First-principles data

Ti₄N(001) [C2/m] by the study of a molecule's splitting in DFT (r²SCAN, on a path from the gas that only a learned potential relaxed) (remark: on (001)) => kinetic barrier to dissociative adsorption of H₂ gas with the r2SCAN meta-GGA 0 eV
a-Se-Sb-Te (40 at.% Sb and 8 at.% Te, balance Se) by r²SCAN+rVV10 (remark: a learned potential made the glass; this method failed its lab check; its conductivities tend to be low) => κ_AF(600 K) 0.181 W m⁻¹ K⁻¹
Mg2FeNbO6 [R3], at 600 K by r²SCAN+U => frequency at which the normalised accumulated lattice thermal conductivity for 100 nm crystallites reaches 50% 95 cm-1, frequency at which the normalised accumulated lattice thermal conductivity for 100 nm crystallites reaches 90% 245 cm-1
Ti₂Te₃Se(001) [Pm], terminated by 2 Te, with 2 Ti beneath by r²SCAN+rVV10 => workfunction 5.04 eV